Calculated properties

* In3GaN2As2 in Pm: PET-OMat-S (machine-learned potential) cell volume V 165.8 Å³, number of formula units Z 1
* VP<sub>6</sub>O<sub>12</sub> in R-3, no. 148: r2SCAN unit-cell volume (hexagonal axes, 57 atoms) 841.9 Å³, volume per atom 14.77 Å³
* Ga3P2Sb in I-4m2: PET-OMAD-S (machine-learned potential) volume of the unit cell 271.7 Å³, number of atoms in the cell 12
* MoNbAs<sub>3</sub> in C2/m, no. 12: PET-OMAD-S (machine-learned potential) unit cell volume 356.4 Å³, number of atoms in the cell 20, volume per atom 17.82 Å³
* La3YO6 in Ia-3: HSE06 volume of the unit cell (Z = 8) 1391 Å³, volume per atom 17.39 Å³
* AgHg2InTe4 in I-4: r2SCAN+rVV10 volume of the unit cell 545.1 Å³, number of formula units Z 2
* ZnZrRh in P4/nmm, no. 129: LDA volume of the unit cell 93.34 Å³, number of formula units Z 2
* Pb<sub>2</sub>Cd<sub>2</sub>Sn<sub>2</sub>TeSe<sub>5</sub> in Cm, no. 8: PET-OMat-S (machine-learned potential) unit cell volume 677.9 Å³, number of formula units Z 2
* CaLaRu<sub>2</sub>Ge<sub>2</sub> in P4mm, no. 99: r2SCAN unit cell volume (6 atoms) 128.4 Å³
* LaIr<sub>2</sub> in Fd-3m, no. 227: revTPSS unit cell volume (24 atoms) 446.6 Å³, volume per atom 18.61 Å³
* NaIn<sub>2</sub> in I4/mmm, no. 139: PBEsol conventional cell volume 153.2 Å³, number of formula units Z 2
* Hg2Zn4TeSSe4 in C2: r2SCAN cell volume 603.9 Å³, number of formula units Z 2, volume per atom 25.16 Å³
* MoNi<sub>3</sub>Pt<sub>12</sub> in P4/mmm, no. 123: r2SCAN cell volume V (16 atoms) 232.5 Å³
* Mo<sub>4</sub>AlSn in I422, no. 97: HSE06 cell volume V (Z = 2) 200.6 Å³
* NiPt<sub>6</sub>Al in Fm-3m, no. 225: r2SCAN volume of the unit cell (Z = 4) 466.2 Å³
* triclinic US4Cl in P-1: r2SCAN+rVV10 unit-cell volume (Z = 1) 140.5 Å³, volume per atom 23.42 Å³